{"formula": "hexagonal FeNi2", "sg": "P-62m", "case": "(10-10) facet, 5.9 Å film", "xc": "HSE12", "computed VBM–CBM gap [eV]": 0.00}